Formula  Space group  Case  Method  Remark  Result
SrCaAg2AsP  P-3m1  2:2 superlattice  AM05  -  volume 22 Å³ per atom
pyrite-type GeN2 (110)  -  6.6 Å thin film  HSE06  -  theoretical band gap 0.0 eV
Ba2P2TeO9  P-1  -  r2SCAN  -  nearest neighbours (P–O) 1.51 Å; nearest neighbours (Te–O) 1.92 Å; nearest neighbours (Ba–O) 2.67 Å
Fr2LiLaI6  Fm-3m  -  r2SCAN+rVV10 shifted to the HSE06 gap  -  refractive index at long wavelengths 1.95; electronic permittivity 3.81; refractive index at 589 nm 2.02; Abbe number 19; onset of direct absorption at 1 per μm 4.15 eV; theoretical onset above band gap 0.08 eV
Pd(001) on BeAl2O4(100) (olivine structure)  -  -  r2SCAN+rVV10  this method failed a lab check: a work of adhesion's change between two substrates  work of separation 1.75 J/m²; work of adhesion (at most twice the metal's surface energy) 1.75 J/m²; contact angle 99 degrees
Na3Li2TlI6  C2/m  -  r2SCAN+rVV10  -  volume 33 Å³ per atom
CeYTe6  Amm2  -  r2SCAN+rVV10  -  mean Bader charge (Ce) 1.63 e; mean Bader charge (Y) 1.83 e; mean Bader charge (Te) -0.58 e
c-BN  -  carbon–vacancy complex (CN–VB)  PBE0  C_N–v_B(+1) can rearrange into a lower defect; C_N–v_B can rearrange into a lower defect  binding energy (positive if they attract) (C_N(+1) + v_B(0) → C_N–v_B(+1)) 1.99 eV
VOF  P21/c  -  HSE06  -  sizes of the largest moments within atomic spheres (V) 1.50 μB
LiCaVF6  P312  -  r2SCAN+U  -  quadrupole coupling size (Ca) 1.03 MHz; highest NQR line (Ca) 0.222 MHz; field gradient Vzz (V) 9.00 ×10²¹ V/m²; field gradient's asymmetry (V) 0.00; quadrupole coupling size (V) 11.3 MHz; highest NQR line (V) 2.42 MHz
Heusler Ni2HfAl  Fm-3m  (111) surface, no spin  r2SCAN  -  surface energy 2.3 J/m²
Li4RuO4  I4/m  -  r2SCAN  -  bulk modulus 80 GPa
Y5Ge2Sb2  Cmce  -  r2SCAN+rVV10  -  states at the Fermi level per eV per atom of its element (Y 4d) 1.23; states at the Fermi level per eV per atom of its element (Ge 4s) 0.005; states at the Fermi level per eV per atom of its element (Ge 4p) 0.087; states at the Fermi level per eV per atom of its element (Sb 5s) 0.009; states at the Fermi level per eV per atom of its element (Sb 5p) 0.070
In3PTe3  Pmn21  -  r2SCAN+rVV10  -  theoretical least direct gap 0.23 eV; theoretical band gap with spin-orbit coupling 0.21 eV
NdMgSn  I4/mmm  -  r2SCAN  metallic, and in good metals electrons carry most of the heat  bulk over shear modulus 1.44; longitudinal sound speed 4.37 km/s; transverse sound speed 2.62 km/s; mean sound speed 2.90 km/s; Debye temperature 287 K; minimum lattice thermal conductivity 0.59 W/(m K)
BaSrSb2  P-62m  -  r2SCAN+rVV10 shifted to the HSE06 gap  -  refractive index at long wavelengths 2.94; electronic permittivity 8.61; refractive index at 589 nm 4.16; birefringence at long wavelengths 0.918; birefringence at 589 nm 3.009; onset of direct absorption at 1 per μm 1.60 eV